DFT results

According to r²SCAN, MoRhPt (space group I4mm, No. 107) has a η of the EFG at Mo of 0.00, an electric field gradient (EFG) Vzz at rhodium nuclei of 3.58 ×10²¹ V/m² and a η of the EFG at Rh of 0.00.
At the r2SCAN+U level, KAcCoO4 (space group P21/m, No. 11) shows a formation energy relative to the convex hull of 103 meV atom⁻¹, a density of 4.50 g/cm3 and a ΔEf with SOC of -2.099 eV atom⁻¹.
At the r²SCAN level, Zr3B4N(01-18) surface (space group R-3m, No. 166) shows a surface energy of 2.3 J m-2.
At the r²SCAN level, Mg2NbRh3 (space group P4/mmm, No. 123) shows an unscreened intraband plasma energy of 2.91 eV, a ħω of the lowest plasmon of 13.82 eV, a solar absorptance of an opaque sample of 42 %, a luminous transmittance of a 10 nm thick film of 24 %, a hyperbolic bandwidth of 0.00 eV and a mean imaginary dielectric constant ε₂ due to interband transitions at wavelengths of 800 to 2500 nm of 45.
According to r²SCAN, MgPd2Sn (space group Fm-3m, No. 225) has a Pd-4d N(EF) per eV per Pd atom of 0.22, a Sn-5s N(EF) per eV per Sn atom of 0.080 and a Sn-5p N(EF) per eV per Sn atom of 0.54.
According to PBEsol, for the best-conducting or the mean polarisation, TmH2 (space group Fm-3m) (wavelength: 555, thickness: 200) has an Epl of the lowest plasmon mode (best-conducting or average polarization) of 1.67 eV and a photon energy at which the interband ε2 reaches 1 for the best-conducting or the mean polarization of 2.17 eV.
At the r²SCAN level, HfTa6Mo2 (space group C2/m, No. 12) shows a C46 of -11.4 GPa.
According to r²SCAN, La3Y2Ga3O12 (space group Ia-3d, No. 230) (calculated at 300 K) has a median mean free path of heat-carrying phonons of 76 nm, a median vg of heat-carrying phonons of 3.0 km s⁻¹ and a median lifetime of heat-carrying phonons of 17 ps.
According to r2SCAN+U, alluaudite-like NaCo3(HPO4)2(PO4) has a separation of the two highest valence bands in the VBM spin channel of 0.01 eV.
At the revPBE level, rocksalt YSb shows an incompressibility of 57 GPa. Measurements on it find a bulk modulus of 58 GPa.
According to r²SCAN, PuCoSbH (space group P3m1) has an effective mass of conduction electrons within the a–b plane of 3.5 m_e and an effective mass of electrons along the crystallographic c axis of 15 m_e.
According to r²SCAN, Pd3AuZn8 (space group C2/m) has a Drude plasma energy ħΩ_p of 7.01 eV, a root-mean-square Fermi velocity of 9.59 ×10⁵ m/s, a bulk resistivity × electron mean free path of 11.0 ×10⁻¹⁶ Ω m², a minimum plasma energy ħω_p of 5.57 eV, a Drude plasma energy (maximum over directions) of 7.74 eV and a resistivity × MFP along the best axis of 9.71 ×10⁻¹⁶ Ω m².
According to r²SCAN, Ba2LaTaO6 (space group P21/c, No. 14) has a lattice vibrational free energy at 50 K of 48 meV atom⁻¹, a lattice vibrational free energy at 100 K of 44 meV atom⁻¹, a lattice vibrational free energy at 200 K of 29 meV atom⁻¹, a lattice vibrational free energy at 298 K of 4 meV atom⁻¹, a lattice vibrational free energy at 600 K of -112 meV atom⁻¹ and a lattice vibrational free energy at 1000 K of -323 meV atom⁻¹.
At the MACE-MPA-0 (machine-learned potential) level, Rh2BiSbS2 (space group P21) (2 + 2 superlattice) shows an average volume per atom of 19 Å³/atom.
At the r²SCAN level, ordered Cd0.5Zn0.5Te0.25Se0.75 (space group C2, No. 5) shows an average volume per atom of 27 Å³/atom.
According to r2SCAN+U, CuMnTeO6 (space group P42nm) (at 600 K) has a lattice component of thermal conductivity (κl) of 4.8 W m-1 K-1, a kL (no isotope scattering) of 4.8 W m-1 K-1, a lattice thermal conductivity κL for 100 nm grains of 4.0 W m-1 K-1, a thermal diffusivity due to phonons of 1.3 mm²/s, a CV per unit volume of 3.68 MJ/(m³ K) and a heat-capacity-weighted relative anharmonic linewidth (% of phonon frequency) of 3.1.